Simulation summary

CaLaAgF6 (P3), temperature: 300 / self-consistent phonons (a learned potential corrected by r²SCAN, on DFT's structure as the potential relaxed it when warm) / vibrational free energy F_vib at T = 300 K (SCPH, r²SCAN-corrected ML potential): -1.9 meV/atom / SCPH vibrational entropy S_vib at 300 K (r2SCAN-corrected potential): 253.8 J/(mol K) / SCPH anharmonicity σ at T = 300 K excluding zero-point fluctuations (interatomic potential corrected to the r2SCAN level): 0.32
sodium iridium selenide NaIrSe₂ (P3̄m1), temperature: 300 / self-consistent phonons (a learned potential corrected by r²SCAN+rVV10, on DFT's structure as the potential relaxed it when warm) / vibrational free energy F_vib at T = 300 K (SCPH, r²SCAN-corrected ML potential): -18.7 meV/atom / SCPH vibrational entropy S_vib at 300 K (r2SCAN-corrected potential): 129.6 J/(mol K) / lowest temperature of dynamical stability from SCPH with an r2SCAN-corrected MLIP: 0.0 K / SCPH anharmonicity σ at T = 300 K excluding zero-point fluctuations (interatomic potential corrected to the r2SCAN level): 0.16
cadmium diarsenide (CdAs2) (I4₁22), temperature: 300 / self-consistent phonons (a learned potential corrected by r²SCAN+rVV10, on DFT's structure as the potential relaxed it when warm) / vibrational free energy F_vib at T = 300 K (SCPH, r²SCAN-corrected ML potential): -39.7 meV/atom / SCPH vibrational entropy S_vib at 300 K (r2SCAN-corrected potential): 117.0 J/(mol K) / lowest temperature of dynamical stability from SCPH with an r2SCAN-corrected MLIP: 0.0 K / SCPH anharmonicity σ at T = 300 K excluding zero-point fluctuations (interatomic potential corrected to the r2SCAN level): 0.22
Be₂As₂O₇ (P1̄), temperature: 300 / self-consistent phonons (a learned potential corrected by r²SCAN, on DFT's structure as the potential relaxed it when warm) / vibrational free energy F_vib at T = 300 K (SCPH, r²SCAN-corrected ML potential): 82.7 meV/atom / SCPH vibrational entropy S_vib at 300 K (r2SCAN-corrected potential): 125 J/(mol K) / lowest temperature of dynamical stability from SCPH with an r2SCAN-corrected MLIP: 0.0 K / SCPH anharmonicity σ at T = 300 K excluding zero-point fluctuations (interatomic potential corrected to the r2SCAN level): 0.17
GeSi₈ (P2₁/m), temperature: 300 / self-consistent phonons (a learned potential corrected by r²SCAN, on DFT's structure as the potential relaxed it when warm) / vibrational free energy F_vib at T = 300 K (SCPH, r²SCAN-corrected ML potential): 30.8 meV/atom / SCPH vibrational entropy S_vib at 300 K (r2SCAN-corrected potential): 182.7 J/(mol K) / lowest temperature of dynamical stability from SCPH with an r2SCAN-corrected MLIP: 0.0 K / SCPH anharmonicity σ at T = 300 K excluding zero-point fluctuations (interatomic potential corrected to the r2SCAN level): 0.14